DFT results

Calculations on KVO(PO4) (P212121) with r²SCAN+U yield a ⟨q$_{Bader}$⟩(K) of 0.90 e, a ⟨q$_{Bader}$⟩(V) of 2.12 e, a ⟨q$_{Bader}$⟩(P) of 3.87 e and a ⟨q$_{Bader}$⟩(O) of -1.38 e.

With r²SCAN+rVV10, we obtain for Ag$_{2}$SrTeSe (P3m1) an electron effective mass in the ab plane of 0.17 m₀ and a c-axis electron effective mass of 0.15 m₀.

Calculations on C12H8Cl2N2Pb (C2/c) with r²SCAN+rVV10 yield a mean atomic volume of 12.4 A^3/atom.

Calculations on Sc$_{2}$LaS$_{4}$ (Cmcm) with r2SCAN meta-GGA yield an absolute value of the nuclear quadrupole coupling constant of scandium of 4.63 MHz and a highest ν$_{NQR}$(Sc) of 0.989 MHz.

Calculations on ZnPtF$_{6}$(01$\bar{1}$2) (R$\bar{3}$) grown on SiO$_{2}$(101) (P4$_{1}$2$_{1}$2) with r²SCAN+rVV10 yield a shortest distance across the interface of 1.58 Å.

With r2SCAN meta-GGA, we obtain for ordered Ga$_{0.5}$Al$_{0.5}$S (P$\bar{6}$m2) a computed smallest direct gap of 2.736 eV.

Calculations on wurtzite magnesium selenide with GLLB-SC yield a harmonic average of the effective mass of holes over crystal directions of 0.693 m₀.

With r2SCAN meta-GGA, we obtain for Sn$_{5}$Ru$_{3}$Y$_{2}$ (Ibam) a ⟨q$_{Bader}$⟩(Y) of 1.70 e, a ⟨q$_{Bader}$⟩(Ru) of -0.99 e and a ⟨q$_{Bader}$⟩(Sn) of -0.08 e.

With r²SCAN with HSE06 band edges, we obtain for a Li interstitial in celestite (strontium sulphate) (remark: further charges may be stable) a number of unpaired electrons per defect of charge +1 of 0.00 and a number of unpaired electrons per defect of charge 0 of 1.

With rVV10, we obtain for NSe$_{2}$O (P$\bar{1}$) an electron band mass of 1.33 m₀.

With r²SCAN+rVV10, we obtain for C$_{7}$H$_{6}$BFO$_{3}$ (P$\bar{1}$) an n-type DOS effective mass of 9.5 m₀, an effective density of states in the conduction band at 300 K of 7.4e+20 cm^-3, an energy distance from the lowest conduction band to the next of 0.10 eV, an effective mass (holes) of 16 m₀, a density-of-states mass m$_{d}$* for holes of 16 m₀ and an effective valence band density of states (300 K) of 1.6e+21 cm^-3.

With r2SCAN meta-GGA, we obtain for TaKN$_{2}$ (Cmce) a magnetic moment per atom of 0.00 μB/atom.

With r2SCAN meta-GGA, we obtain for NaSbSe$_{2}$ (C2/c) a magnetic moment per atom of 0.00 μB/atom.

Calculations on monoclinic zirconium(IV) oxide (P2$_{1}$/c) with r2SCAN meta-GGA yield a bulk modulus (K) of 176 GPa. As measured, it has a bulk modulus of 210 GPa (ZrO2 type, 7-coordinated).

With r2SCAN meta-GGA, we obtain for Pd$_{3}$Zr$_{2}$Mg (P$\bar{3}$m1) an electric field gradient V$_{zz}$ at Mg of -0.18 ×10²¹ V/m², a η of the EFG at Mg of 0.00, an absolute value of the nuclear quadrupole coupling constant of magnesium of 0.871 MHz and a highest ν$_{NQR}$(Mg) of 0.261 MHz.

Calculations on 151Eu Mössbauer spectroscopy of Co$_{3}$EuO$_{6}$ (C2/m) with r2SCAN meta-GGA yield a Eu isomer shift relative to EuF$_{3}$ of -2.1 mm/s.